Simulation summary

crystal	space group	functional	remark	result	measured
Hf4C3O2	P-3m1	r²SCAN	-	crystallographic density D_x 10.92 g/cc; energy above the convex hull of competing phases 137 meV atom⁻¹; cohesive energy 7.85 eV/atom; electronic density of states at the Fermi level N(E_F) 0.08 per eV per atom	-
amorphous Al0.74Ti0.26Ox	-	r²SCAN+rVV10	a learned potential made the glass	dens. 3.372 g/cc; tensile modulus 149.830 GPa; mean coordination of the cations 4.872; average nearest-neighbor bond length 1.853 Å; formation energy -3.232 eV/atom	-
HfO(C2O4)	C2/c	r²SCAN+rVV10	-	crystallographic density D_x 4.79 g/cc; energy above the convex hull of competing phases 102 meV atom⁻¹; cohesive energy 6.67 eV/atom	-
CdIn2O4	P-42m	HSE06	-	crystallographic density D_x 5.458 g/cc; average nearest-neighbour interatomic distance 2.080 Å; a 4.875 Å; lattice parameter c 5.199 Å; In-site bond length averaged over the 4 nearest neighbours 2.060 Å	CdIn2O4 (spinel, Fd-3m): density = 6.92 g/cm³ (powder)
(CS2)(S12)	R-3m	r²SCAN+rVV10	-	crystallographic density D_x 2.01 g/cc; energy above the convex hull of competing phases 65 meV atom⁻¹; cohesive energy 3.32 eV/atom	-
AlSbSiO6	P3	r²SCAN	-	crystallographic density D_x 4.35 g/cc; energy above the convex hull of competing phases 72 meV atom⁻¹; cohesive energy 5.57 eV/atom	-
Zn2Sn2S3Se	Cm	GGA-PBEsol	-	crystallographic density D_x 5.094 g/cc; average nearest-neighbour interatomic distance 2.411 Å; a 14.89 Å; b lattice parameter 3.828 Å; lattice parameter c 6.290 Å; β (conventional cell) 98.89 °	-
W2Se3S	P3m1	r²SCAN+rVV10	-	crystallographic density D_x 8.82 g/cc; energy above the convex hull of competing phases 8 meV atom⁻¹; cohesive energy 5.34 eV/atom	-